First-principles data

GGA-PBEsol gives Fe3CoN4 [P-43m] a unit cell volume (8 atoms) of 72.94 Å³. PET-OMat-S+D3(BJ) (machine-learned potential) predicts that Cd5STe4 [Imm2, no. 44] has a unit cell volume of 650.6 Å³, a number of formula units Z of 2 and a volume per atom of 32.53 Å³. r²SCAN gives Cs2ZnSn [I4/m] a volume of the unit cell of 1527 Å³ and a number of atoms in the cell of 32. r²SCAN+rVV10 gives CsVTe2 [C2/c] a cell volume V (Z = 4) of 627.4 Å³. GGA-PBE gives AlMnF5 [Cmcm, no. 63] a unit cell volume of 352.0 Å³ and a number of atoms in the cell of 28. rev-vdW-DF2 predicts that MoI2 [Cmce, no. 64] has a cell volume (Z = 24) of 2511 Å³. PET-OMat (a learned potential that was trained on PBE), at its own relaxed structure and not DFT's gives monoclinic B2S3 a unit-cell volume (Z = 8) of 1102 Å³. EAM (force field) gives Ag4Pt5 [I4/m, no. 87] a cell volume (18 atoms) of 282.7 Å³. SCAN predicts that Ti5C2N3 [R-3m, no. 166] has a cell volume (hexagonal axes) of 292.2 Å³ and a number of formula units Z of 3. SevenNet-0 (machine-learned potential) gives TlF [Fm-3m, no. 225] a unit cell volume of 181.9 Å³ and a number of formula units Z of 4. r²SCAN+rVV10 predicts that Sn2PBr [R-3m] has a volume of the conventional unit cell (hexagonal axes, 12 atoms) of 323.3 Å³. GGA-PBEsol gives Sr4SeTeS2 [Cmmm] a cell volume V of 478.8 Å³ and a number of atoms in the cell of 16.